Ba3LuRuIrO9 (space group P6_3mc, No. 186) by r2SCAN meta-GGA → principal EFG component V_zz at the Lu site 2.94 ×10²¹ V/m², EFG asymmetry (Lu) 0.05, unsigned quadrupole coupling constant (QCC) of Lu 248 MHz, highest NQR transition frequency for Lu 53.2 MHz, principal EFG component V_zz at the Ru site 2.44 ×10²¹ V/m²
intermetallic CoNiCuGa (space group F-43m, No. 216) by r2SCAN meta-GGA → calculated electronic band gap 0.0 eV
Bi2GaO5 (space group Cmc21) by r²SCAN+rVV10 → total magnetic moment per atom 0.1 μ_B/atom
plumboselite (Pb3O2(SeO3)) by r2SCAN meta-GGA (remark: signs depend on the cell's orientation) → d33 (SHG) 9.11 pm/V, d31 (SHG) 3.59 pm/V, d32 (SHG) 2.42 pm/V
SnTcF6 (space group R-3) by r2SCAN meta-GGA → largest spin magnetic moment in an atom-centered sphere 1.74 Bohr magnetons
scandium carbide (Sc2C) (space group R-3m, No. 166), neutral missing C atom (VC), 36-atom cell by r2SCAN meta-GGA (remark: doubtful: the average over energy may be far from the value at the Fermi level itself, and can even change the other way) → D(E) averaged from about 0.4 eV below to about 0.4 eV above E_F 0.645 states/eV per atom
intermetallic ScFeRu4Ga2 (space group P4/mmm, No. 123) by r2SCAN meta-GGA → modulus of elasticity in shear 100 GPa, modulus of elasticity 259 GPa, Poisson coefficient 0.29, density 9.59 g cm⁻³, bulk modulus −V(∂P/∂V) 208 GPa, universal anisotropy factor A_U 0.36
K2MoO2(P2O7) (space group C2/c) by r²SCAN shifted to the HSE06 gap → refractive index at 589 nm at 27° to the c axis 1.73, refractive index along the b axis at 589 nm 1.74, index of refraction at 18° to the a-axis for a wavelength of 589 nm 1.75
strontium copper antimonide (SrCu4Sb2) (space group P4_2/mnm, No. 136) by r2SCAN meta-GGA → mean Bader atomic volume of strontium 18.3 Å³, mean Bader atomic volume of copper 14.6 Å³, mean Bader atomic volume of antimony 28.4 Å³
intermetallic CaY2Co (space group P4/mmm, No. 123) by r2SCAN meta-GGA → electron count per formula unit in the interstitial region 0.13
Co2Pt2Ni3 (space group Cm) by SevenNet-l3i5 (machine-learned potential) → lowest Γ-point phonon frequency excluding acoustic modes (imaginary reported as negative) 90.43 cm⁻¹
Ba2CaTeO6 (space group Fm-3m, No. 225), electron transport by r²SCAN with spin–orbit coupling → thermopower at 900 K for a doping level of 1e+18 cm⁻³ -550 μV K⁻¹, thermopower at 900 K for a doping level of 1e+19 cm⁻³ -354 μV K⁻¹, thermopower at 900 K for a doping level of 1e+20 cm⁻³ -173 μV K⁻¹, thermopower at 900 K for a doping level of 1e+21 cm⁻³ -84 μV K⁻¹